{"compound": "Zr5Sb3S", "space_group": "P63/mcm, no. 193", "method": "r²SCAN", "cell volume [Å³]": 377.8, "number of atoms in the cell": 18, "volume per atom [Å³]": 20.99}
{"compound": "Sr2Cu2ZrSe5", "space_group": "C2/m, no. 12", "method": "r²SCAN", "cell volume V [Å³]": 469.1, "number of formula units Z": 2}
{"compound": "ordered InSe0.5S0.5", "space_group": "P2/m, no. 10", "method": "r²SCAN", "remark": "doubtful: it relaxed to a cell whose proportions differ from the given one's by over 8%", "cell volume [Å³]": 210.2, "number of atoms in the cell": 8}
{"compound": "NaRuO3", "space_group": "R-3c", "method": "r²SCAN", "remark": "not the ground state", "unit cell volume (hexagonal axes, 30 atoms) [Å³]": 324.8}
{"compound": "CdCu2SnTe3Se", "space_group": "Cm, no. 8", "method": "vdW-DF3-opt1", "cell volume V [Å³]": 455.0, "number of atoms in the cell": 16}
{"compound": "Na2HgTe2", "space_group": "I4/mmm", "method": "r²SCAN+D3(BJ)", "unit cell volume [Å³]": 355.5, "number of atoms in the cell": 10}
{"compound": "ZnCu2GeTeSe3", "space_group": "Cm, no. 8", "method": "r²SCAN", "unit cell volume [Å³]": 369.0, "number of atoms in the cell": 16, "volume per atom [Å³]": 23.06}
{"compound": "HfNb3Ru2N6", "space_group": "P3m1, no. 156", "method": "r²SCAN", "unit cell volume [Å³]": 130.8, "number of atoms in the cell": 12}